Simulation summary

1. double perovskite Ba₂CoMoO₆: r2SCAN+U and HSE06 ε(0) 24.2
2. Sc₂AsPO₆ in R3m: DFT-LDA ε(0) 9.3